Simulation summary

crystal, space group, theory, shear modulus [GPa], Young's modulus [GPa]
D03 TaW₃, -, r²SCAN, 125, 329
cubic Bi12 O20 W1, "I23, No. 197", r²SCAN, 24, 62
tetragonal P2 Se6 Zr1, "P4₂/m, No. 84", r²SCAN, 13, 33
In5Bi3, I4/mcm, LDA, 9, 26